Calculated properties

In4SiS4 (Cc)
functional: DFT (PBEsol)
cell volume (36 atoms): 878.0 Å³
volume per atom: 24.39 Å³

trigonal ZnCd2S2Se (P3m1, #156)
functional: AM05
cell volume (6 atoms): 146.8 Å³

orthorhombic lithium metastannate (Cmc21, #36)
functional: DFT (PBEsol)
cell volume (24 atoms): 286.2 Å³

orthorhombic Mo2WTaSi8 (Pmmm, #47)
functional: PET-OMat-S (machine-learned potential)
cell volume (12 atoms): 166.7 Å³

Pb2Be(BO3)2 (C2)
functional: r2SCAN+rVV10
cell volume: 299.0 Å³
number of formula units Z: 2

trigonal Zr3HfLiNaN6 (P3112, #151)
functional: DFT (PBEsol)
cell volume: 423.4 Å³
number of atoms in the cell: 36

triclinic BaRb2GeTe4 (P1, #1)
functional: r2SCAN+rVV10
cell volume: 1264 Å³
number of atoms in the cell: 32

orthorhombic RuCu2S3 (Pmmn, #59)
functional: r2SCAN+rVV10
cell volume: 211.2 Å³
number of atoms in the cell: 12

tetragonal Al8Zn3Mo4Si (P4/mmm, #123)
functional: r2SCAN meta-GGA
cell volume: 233.4 Å³
number of atoms in the cell: 16
volume per atom: 14.59 Å³

Mo2ReSSe5 (Cm)
functional: rVV10
cell volume (18 atoms): 371.2 Å³

cubic RuMoV2 (Fm-3m, #225)
functional: DFT (PBEsol)
cell volume (Z = 4): 216.2 Å³

cubic YAgMgCa (F-43m, #216)
functional: r2SCAN meta-GGA
cell volume: 420.6 Å³
number of atoms in the cell: 16